DFT results

Within r2SCAN, barium superoxide (Ba(O2)2) (C2/c) (remark: the magnetic order is undecided) is found to have a net magnetic moment of 2.0 μB/formula unit. magnesium gallium titanium oxide (MgGa2TiO6) (P-1) was studied in r2SCAN, where its net magnetic moment equals 0.00 μB/formula unit. MgRuAl (Pmmm) was studied in LDA, where its net magnetic moment equals 0.04 μB/formula unit. lithium lanthanum gold oxide (LiLa4AuO8) (Cmmm) was studied in r2SCAN, where its net magnetic moment equals 0.00 μB/formula unit. titanium tantalum oxide (TiTaO4) (P-421m) was studied in LDA (remark: other calculations of this phase find no net moment), where its net magnetic moment equals 0.89 μB/formula unit. Within r2SCAN, LiAcN (P4/nmm) is found to have a net magnetic moment of 0.00 μB/formula unit. Within WC, manganese gold nitride (Mn2AuN) (R-3m) (remark: another spin order may be lower) is found to have a net magnetic moment of 4.59 μB/formula unit. Within r2SCAN+rVV10, V2Se (P4/nmm) (remark: the magnetic order is undecided) is found to have a net magnetic moment of 0.00 μB/formula unit. Mn4O5(OH)3 (P1) was studied in r2SCAN+U, where its net magnetic moment equals 0.00 μB/formula unit. Within r2SCAN+D4, NiAs-type zirconium monotelluride is found to have a net magnetic moment of 0.00 μB/formula unit. tetragonal iron(II) telluride was studied in rev-vdW-DF2 (remark: other calculations of this phase find no net moment), where its net magnetic moment equals 1.96 μB/formula unit. Within r2SCAN, nickel niobium selenide (NiNb4Se8) (P63/mmc) is found to have a net magnetic moment of 1.74 μB/formula unit.